Calculated properties

HSE06 hybrid DFT gives C5H12CuIN2S in P-1 a computed smallest direct gap of 4.45 eV, a computed band gap with SOC of 4.25 eV and a computed SOC-corrected minimum direct gap of 4.43 eV.
r2SCAN+rVV10 predicts that TcB3O8 in P212121 has a volume per atom of 12.6 Å^3/atom.
SG4 predicts that aluminum arsenide (under biaxial strain of -1.5% in the (001) plane) has a ΔE vs. the undeformed cell of 3.542 meV per atom and a mean in-plane stress σ_∥ (positive = tensile) of -1.661 GPa.
WC predicts that PtS in P42/mmc (-1.5% uniaxial strain along [100], other dimensions held) has a lowest Γ-point phonon frequency excluding acoustic modes (imaginary reported as negative) of 105.6 cm⁻¹.
r2SCAN+rVV10 predicts that H replacing F (HF) (next to 2 Ni and 1 Zn) in SrNi2ZnF8 in Cmmm (substitution level 1/32) has a ΔE_sub of 4.41 eV.
HSE06 hybrid DFT gives the (100) surface plane of Ba5ZrN4F2 in Amm2 (half a layer of BaF2 termination above Ba2N, from the bulk band edges) a VBM depth below vacuum of 2.12 eV.
r2SCAN+rVV10 predicts that the 99Ru Mössbauer spectrum of TlRuCl6 in C2/c has an isomeric shift of ruthenium referred to Ru metal of -0.21 mm/s, a Ru Mössbauer quadrupole coupling constant e²qQ of -0.26 mm/s, an electric field gradient V_zz at Ru of -3.42 ×10²¹ V/m² and an EFG asymmetry (Ru) of 0.30.
r2SCAN meta-GGA gives YPd5As in P4/mmm a superconducting transition temperature for μ* = 0.10 of 0.00 K and a superconducting transition temperature for μ* = 0.16 of 0.00 K.
r2SCAN meta-GGA gives PtGaGe in F-43m (on the lattice of CoGaGe) an average distance from each atom to its closest neighbor of 2.418 Å and a mean Pt-site bond distance (CN = 8) of 2.418 Å.
HSE06 hybrid DFT predicts that Ba on Al's site in amorphous HfAl2O5 (mean over sites) (remark: this method failed its lab check; a learned potential made the glass) has a charge-state transition level (0/-) referenced to the VBM of 1.25 eV and a charge-state transition level (0/-) under the CBM of 4.48 eV.
TASK gives CsYS2 in R-3m a computed direct band gap of 4.133 eV.
DFT (PBEsol) predicts that MgYCu4 in F-43m has a volume per atom of 15.0 Å^3/atom.
r2SCAN meta-GGA predicts that Pd2Sb in Cmc21 has an intensity reflection coefficient at 450 nm of 52 %, an intensity reflection coefficient at 550 nm of 56 %, an intensity reflection coefficient at 633 nm of 61 % and an intensity reflection coefficient at 650 nm of 62 %.
r2SCAN+rVV10 predicts that lithium zirconium chloride in P-31c has an average Bader volume per Li atom of 3.6 Å3, an average Bader volume per Zr atom of 11.5 Å3 and an average Bader volume per Cl atom of 30.3 Å3.
r2SCAN meta-GGA gives La2Pd4As3P in P-4m2 an orbital-resolved DOS at E_F for La 5d (eV⁻¹ per La atom) of 0.26, an orbital-resolved DOS at E_F for La 4f (eV⁻¹ per La atom) of 0.079, an orbital-resolved DOS at E_F for Pd 4d (eV⁻¹ per Pd atom) of 0.23, an orbital-resolved DOS at E_F for As 4s (eV⁻¹ per As atom) of 0.022, an orbital-resolved DOS at E_F for As 4p (eV⁻¹ per As atom) of 0.31 and an orbital-resolved DOS at E_F for P 3p (eV⁻¹ per P atom) of 0.21.
r2SCAN meta-GGA predicts that ScMgPd2 in P4/mmm has a ħω_p,a of 6.0 eV and a ħω_p,c of 6.6 eV.
r2SCAN meta-GGA predicts that amorphous Co77Y13Fe10 (remark: a learned potential made the glass) has a gravimetric density of 7.769 g/cm3, a mean coordination number ⟨r⟩ of 12.4, a mean bond distance of 2.649 Å and a formation energy relative to the pure elements of 0.0309 eV per atom.
r2SCAN meta-GGA gives Y3Zr3Sb5As in Cm a volumetric mass density of 6.442 g/cm3, an average distance from each atom to its closest neighbor of 2.868 Å, an a-axis length of 7.272 Å, a lattice parameter b of 12.55 Å, a unit cell dimension c of 7.325 Å and a conventional unit cell angle β of 109.3 °.
DFT (PBEsol) gives Nb10PdPt in C2/m a lowest Γ-point phonon frequency excluding acoustic modes (imaginary reported as negative) of -44.22 cm⁻¹.
r2SCAN meta-GGA gives Cr3Mn3P2 in C2 a computed band gap of 0.00 eV.
r2SCAN+rVV10 predicts that the hexagonal Ti3Se4(10-10)/tetragonal InGaAs2(100) [zincblende (110)] interface has a shortest interatomic distance across the interface of 2.38 Å and a dipole-induced potential shift at the interface of -0.99 eV.
r2SCAN+rVV10 gives RaPb2S3 in Immm an electric field gradient V_zz at Ra of -18.2 ×10²¹ V/m², an EFG asymmetry (Ra) of 0.95, an electric field gradient V_zz at Pb of 9.55 ×10²¹ V/m² and an EFG asymmetry (Pb) of 0.06.
HSE06 hybrid DFT gives Mg2HgZn2Te5 in I-4m2 a computed direct band gap of 1.784 eV.
DFT (PBEsol) predicts that MgAu5As in P4/mmm has a lowest Γ-point phonon frequency excluding acoustic modes (imaginary reported as negative) of 51.56 cm⁻¹.
r2SCAN meta-GGA predicts that GaAl3P2As2 in Amm2 (at 2 GPa) has a lowest Γ-point phonon frequency excluding acoustic modes (imaginary reported as negative) of 78.82 cm⁻¹, a mean κ_lat (T = 300 K) of 45.90 W m⁻¹ K⁻¹ and an isotropic average of the lattice thermal conductivity tensor at 300 K in the absence of isotopic disorder of 46.75 W m⁻¹ K⁻¹.
r2SCAN+U gives Ba3FeO5 in Fmmm a volume per atom of 17.3 Å^3/atom.
r2SCAN+rVV10 predicts that Tl2US4 in Pbam has a 6s orbital population per Tl atom (occupied states) of 1.9, an occupied Tl 6s band centre relative to the VBM of -3.76 eV, a 6p orbital population per Tl atom (occupied states) of 0.9, a 6d orbital population per U atom (occupied states) of 2.8, a 5f orbital population per U atom (occupied states) of 2.8 and an occupied U 5f band centre relative to the VBM of -1.33 eV.
r2SCAN meta-GGA predicts that amorphous Si63Al37 oxynitride with 35% N (remark: a learned potential made the glass) has a static dielectric constant of 6.704.
SevenNet-l3i5 (machine-learned potential) gives Sc2SnN in R-3m a C44 of 54.82 GPa, a polycrystalline Poisson's ratio ν (Hill average) of 0.295, a v_L (polycrystal) of 5.739 km s⁻¹, a S-wave velocity of the polycrystalline material of 3.093 km s⁻¹ and a Debye temperature Θ_D from the average sound velocity of 397.0 K.
r2SCAN meta-GGA predicts that Ti5NiSb3 in P63/mcm (remark: metallic, and in good metals electrons carry most of the heat) has a bulk modulus divided by modulus of rigidity of 1.81, a longitudinal sound velocity of 5.64 km s⁻¹, a transverse wave speed c_T of 3.18 km s⁻¹, a Debye-averaged speed of sound of 3.54 km s⁻¹, a Debye temperature T_D of 407 K and a theoretical minimum κ_L of 1.0 W m⁻¹ K⁻¹.
vdW-DF3-opt2 gives the (001) surface plane of ZrPtGa2 in Pnma (9.8-Å-thick slab) a workfunction of 4.16 eV.
HSE06+D3(BJ) predicts that Sn2TiS3Se3 in P3m1 has a lowest Γ-point phonon frequency excluding acoustic modes (imaginary reported as negative) of 25.54 cm⁻¹.